Calculated properties

According to DFT-r2SCAN, Ag3In8Sr3 (Immm, #71) has a color coordinate L* of 83, an a* value of 1, a CIELAB b* (+ yellow, − blue) of -1 and a colour coordinate C* (CIELAB) of 2. At the DFT-r2SCAN level, Sr2Cu4ZnSi3 (P-4m2) shows a color coordinate L* of 80, an a* value of 0.00, a CIELAB b* (+ yellow, − blue) of 9 and a colour coordinate C* (CIELAB) of 9. At the r2SCAN+rVV10 level, BiIn (P6_3mc, #186) shows a color coordinate L* of 76, an a* value of 1, a CIELAB b* (+ yellow, − blue) of -5 and a colour coordinate C* (CIELAB) of 5. At the DFT-r2SCAN level, Pt4Rh4W (P1, #1) shows a color coordinate L* of 88, an a* value of 0.00, a CIELAB b* (+ yellow, − blue) of 1 and a colour coordinate C* (CIELAB) of 1. According to DFT-r2SCAN, InMg8Pd2 (C2/m, #12) has a color coordinate L* of 90, an a* value of -1, a CIELAB b* (+ yellow, − blue) of 2 and a colour coordinate C* (CIELAB) of 2. According to DFT-r2SCAN, CuRhY2 (P2_1/m, #11) has a color coordinate L* of 77, an a* value of 1, a CIELAB b* (+ yellow, − blue) of 0.00 and a colour coordinate C* (CIELAB) of 1. According to DFT-r2SCAN, NbVP (Pnma) has a color coordinate L* of 79, an a* value of 2, a CIELAB b* (+ yellow, − blue) of 3 and a colour coordinate C* (CIELAB) of 3. At the DFT-r2SCAN level, NiSc2Si2 (P4/mbm, #127) shows a color coordinate L* of 76, an a* value of 0.00, a CIELAB b* (+ yellow, − blue) of 2 and a colour coordinate C* (CIELAB) of 2.